compound & space group & functional & result \\
\hline
As4Fe3Mn & Pm & r2SCAN & elastic constant (C11) 174 GPa; elastic constant (C12) 38.0 GPa; elastic constant (C13) 52.6 GPa; elastic constant (C22) 133 GPa; elastic constant (C23) 27.2 GPa; elastic constant (C33) 147 GPa \\
CrMo2Se4S2 & Pc & r2SCAN+rVV10 & elastic constant (C46) -4.0 GPa \\
TbCr2Si2 & I4/mmm & r2SCAN & elastic constant (C11) 159 GPa; elastic constant (C12) 77.4 GPa; elastic constant (C13) 57.1 GPa; elastic constant (C33) 220 GPa; elastic constant (C44) 90.4 GPa; elastic constant (C66) 75.1 GPa \\
Zr2Ni3P3 & Pnma & r2SCAN & elastic constant (C44) 96.7 GPa; elastic constant (C55) 88.3 GPa; elastic constant (C66) 130 GPa \\
Sr3NiGa3 & C2/m & r2SCAN & elastic constant (C46) 5.8 GPa \\
Mn4ZnGaC2 & P-6m2 & r2SCAN & elastic constant (C11) 288 GPa; elastic constant (C12) 75.6 GPa; elastic constant (C13) 83.6 GPa; elastic constant (C33) 283 GPa; elastic constant (C44) 101 GPa \\
Sr2MgIn4Ga3 & P-4m2 & r2SCAN & elastic constant (C11) 66.2 GPa; elastic constant (C12) 40.3 GPa; elastic constant (C13) 25.8 GPa; elastic constant (C33) 95.9 GPa; elastic constant (C44) 24.2 GPa; elastic constant (C66) 24.5 GPa \\
FeMnO4Si & Pnma & r2SCAN+U & elastic constant (C44) 53.5 GPa; elastic constant (C55) 59.5 GPa; elastic constant (C66) 29.2 GPa \\
Sc6PtAs2Se3 & C2/m & r2SCAN & elastic constant (C11) 170 GPa; elastic constant (C12) 37.7 GPa; elastic constant (C13) 45.9 GPa; elastic constant (C22) 154 GPa; elastic constant (C23) 72.8 GPa; elastic constant (C33) 146 GPa \\
AuGe2SiSr2 & Fmmm & r2SCAN & elastic constant (C44) 31.9 GPa; elastic constant (C55) 62.1 GPa; elastic constant (C66) 34.2 GPa \\
NiO6Sr2Ta & I4/m & r2SCAN+U & elastic constant (C11) 289 GPa; elastic constant (C12) 91.4 GPa; elastic constant (C13) 116 GPa; elastic constant (C33) 213 GPa; elastic constant (C44) 84.0 GPa; elastic constant (C66) 78.3 GPa \\
NiAu2(CN)8·8H2O & P-1 & r2SCAN+rVV10 & elastic constant (C45) -2.8 GPa; elastic constant (C46) -0.3 GPa; elastic constant (C56) -0.2 GPa \\
CuFeHf4P2 & Pm & r2SCAN & elastic constant (C44) 133 GPa; elastic constant (C55) 88.8 GPa; elastic constant (C66) 109 GPa; elastic constant (C15) -9.7 GPa; elastic constant (C25) 10.9 GPa; elastic constant (C35) -9.6 GPa \\
AlF7MgNa2 weberite & - & r2SCAN & elastic constant (C11) 135 GPa; elastic constant (C12) 47.1 GPa; elastic constant (C13) 31.2 GPa; elastic constant (C22) 135 GPa; elastic constant (C23) 47.8 GPa; elastic constant (C33) 123 GPa \\
C4Hf5Zr & C2/m & r2SCAN & elastic constant (C46) 13.4 GPa \\
Bi3PSr6 & P21/c & r2SCAN+rVV10 & elastic constant (C11) 44.1 GPa; elastic constant (C12) 25.6 GPa; elastic constant (C13) 18.4 GPa; elastic constant (C22) 61.1 GPa; elastic constant (C23) 19.8 GPa; elastic constant (C33) 41.9 GPa \\
Ba3O9PdTe2 & P-3m1 & r2SCAN & elastic constant (C11) 201 GPa; elastic constant (C12) 84.8 GPa; elastic constant (C13) 86.5 GPa; elastic constant (C33) 207 GPa; elastic constant (C44) 61.8 GPa; elastic constant (C14) -2.8 GPa \\
La4PS2Sn & P2/m & r2SCAN+rVV10 & elastic constant (C44) 56.3 GPa; elastic constant (C55) 55.2 GPa; elastic constant (C66) 43.0 GPa; elastic constant (C15) -22.3 GPa; elastic constant (C25) 18.6 GPa; elastic constant (C35) 1.5 GPa \\
Pd8Au2Te & C2/m & r2SCAN & elastic constant (C44) 54.7 GPa; elastic constant (C55) 23.8 GPa; elastic constant (C66) 42.0 GPa; elastic constant (C15) -21.6 GPa; elastic constant (C25) -11.0 GPa; elastic constant (C35) 23.9 GPa \\
CaIr4LaSi4 & P4/mmm & r2SCAN & elastic constant (C11) 313 GPa; elastic constant (C12) 123 GPa; elastic constant (C13) 84.8 GPa; elastic constant (C33) 210 GPa; elastic constant (C44) 102 GPa; elastic constant (C66) 144 GPa \\
C8H8BrNO2 & P21 & r2SCAN+rVV10 & elastic constant (C11) 15.3 GPa; elastic constant (C12) 7.4 GPa; elastic constant (C13) 6.6 GPa; elastic constant (C22) 26.3 GPa; elastic constant (C23) 11.9 GPa; elastic constant (C33) 26.1 GPa \\
Ti3SiCN & P-3m1 & r2SCAN & elastic constant (C11) 379 GPa; elastic constant (C12) 97.7 GPa; elastic constant (C13) 126 GPa; elastic constant (C33) 395 GPa; elastic constant (C44) 167 GPa; elastic constant (C14) 1.5 GPa \\
BeCdO2 & I-42d & r2SCAN & elastic constant (C11) 262 GPa; elastic constant (C12) 126 GPa; elastic constant (C13) 134 GPa; elastic constant (C33) 148 GPa; elastic constant (C44) 94.4 GPa; elastic constant (C66) 67.4 GPa \\
CaZrO3 & P4mm & r2SCAN & elastic constant (C11) 244 GPa; elastic constant (C12) 67.7 GPa; elastic constant (C13) 94.9 GPa; elastic constant (C33) 131 GPa; elastic constant (C44) 2.9 GPa; elastic constant (C66) 75.7 GPa \\
C20H24Cd2Cl4N2O4 & P-1 & r2SCAN+rVV10 & elastic constant (C24) 3.1 GPa; elastic constant (C25) 3.3 GPa; elastic constant (C26) 0.9 GPa; elastic constant (C34) -3.1 GPa; elastic constant (C35) 1.7 GPa; elastic constant (C36) -0.5 GPa \\
INbS4 & C2/c & r2SCAN+rVV10 & elastic constant (C46) 0.1 GPa \\
Ba2MoO8W & I-4 & r2SCAN & elastic constant (C16) -11.5 GPa \\
C16H12N2O5Zn & P21 & r2SCAN+rVV10 & elastic constant (C11) 23.6 GPa; elastic constant (C12) 2.8 GPa; elastic constant (C13) 18.2 GPa; elastic constant (C22) 20.6 GPa; elastic constant (C23) 12.7 GPa; elastic constant (C33) 36.8 GPa \\
As3Bi4Te & Pm & r2SCAN+rVV10 & elastic constant (C46) 13.5 GPa \\
C12H16Br2CuN4O2 & P-1 & r2SCAN+rVV10 & elastic constant (C11) 18.2 GPa; elastic constant (C12) 7.2 GPa; elastic constant (C13) 6.2 GPa; elastic constant (C22) 21.3 GPa; elastic constant (C23) 13.1 GPa; elastic constant (C33) 31.6 GPa \\
C4NbTa2Ti & P2/m & r2SCAN & elastic constant (C11) 599 GPa; elastic constant (C12) 153 GPa; elastic constant (C13) 181 GPa; elastic constant (C22) 605 GPa; elastic constant (C23) 180 GPa; elastic constant (C33) 575 GPa \\
FePd6Y & P4/mmm & r2SCAN & elastic constant (C11) 199 GPa; elastic constant (C12) 132 GPa; elastic constant (C13) 135 GPa; elastic constant (C33) 206 GPa; elastic constant (C44) 80.1 GPa; elastic constant (C66) 74.6 GPa \\